DFT results

We ran r2SCAN on VW4Si3 (space group I4/mcm) and found that its Si–Si nearest-neighbor distance is 2.41 Å, its V–V nearest-neighbor distance is 2.41 Å, its V–Si nearest-neighbor distance is 2.52 Å and its W–Si nearest-neighbor distance is 2.55 Å.
When La4RuZn2 (space group C2/m) is calculated with r2SCAN, the average partial charge on lanthanum by Bader partitioning is 1.00 e, the average partial charge on ruthenium by Bader partitioning is -1.76 e and the average partial charge on zinc by Bader partitioning is -1.12 e.
When Na4Ni3Sb2O10 (space group C2/m) is calculated with r²SCAN+U shifted to the HSE06 gap, the energy at which direct absorption first reaches 1 per micrometre is 4.66 eV, the calculated offset of the absorption onset above the band gap is 0.90 eV, the energy at which direct absorption first reaches 10 per micrometre is 5.29 eV, the 589 nm absorption coefficient due to k-conserving transitions is 0.00 per μm and the photovoltaic efficiency limit of a 0.5 μm film from direct optical transitions is 0.0 %.
We ran r²SCAN with spin–orbit coupling on Li2S2 (space group P4_2/mnm) and found that its VB spin splitting is 0.00 meV, its linear spin-splitting coefficient for holes is 0.00 eV Å, its conduction band spin-splitting energy is 0.00 meV and its linear spin-splitting coefficient of the conduction band is 0.00 eV Å.
We ran r²SCAN+rVV10 on BaIr2F12 (space group P-1) and found that its average iridium spin moment with its induced spin polarisation included is 2 μB.
When Nb5Mo4Cr (space group P4/mmm) is calculated with r2SCAN, the average partial charge on niobium by Bader partitioning is 0.53 e, the average partial charge on molybdenum by Bader partitioning is -0.59 e and the average partial charge on chromium by Bader partitioning is -0.29 e.
We ran r2SCAN on LaCo2SbN (space group Cmcm) and found that its g(E_F) is 0.52 per eV per atom.
When a barium vacancy (V_Ba) in Ba2HfSe2S2 (space group I4/mmm) is calculated with r²SCAN+rVV10 with HSE06 band edges (remark: further charges may be stable), the E(4+/3+) - E_VBM is 0.17 eV, the E_CBM - E(4+/3+) is 1.23 eV, the E(3+/2+) - E_VBM is 0.19 eV, the E_CBM - E(3+/2+) is 1.21 eV, the E(2+/2-) - E_VBM is 0.80 eV and the E_CBM - E(2+/2-) is 0.61 eV.
When Mg5Pd2In5 (space group C2/m) is calculated with r2SCAN, the ⟨V_Bader⟩(Mg) is 8.0 Å³, the ⟨V_Bader⟩(Pd) is 29.1 Å³ and the ⟨V_Bader⟩(In) is 32.4 Å³.
We ran r2SCAN on Sc3ZrPt2 (space group Pmc2_1) and found that its g(E_F) is 0.86 per eV per atom.
When Tl3LaTb2Se6 (space group C2/m) is calculated with r²SCAN+rVV10 shifted to the HSE06 gap (remark: 4f levels left out), the calculated offset of the absorption onset above the band gap is 0.96 eV, the energy at which direct absorption first reaches 10 per micrometre is 3.42 eV, the 589 nm absorption coefficient due to k-conserving transitions is 0.00 per μm and the photovoltaic efficiency limit of a 0.5 μm film from direct optical transitions is 5.3 %.
We ran r2SCAN on LaNiPtAl (space group R3m) and found that its shear modulus is 31.5 GPa, its elastic modulus is 85.2 GPa, its negative ratio of transverse to axial strain is 0.35, its density is 8.78 g/cc, its bulk modulus B is 96.2 GPa and its universal elastic anisotropy (A_U) is 1.0.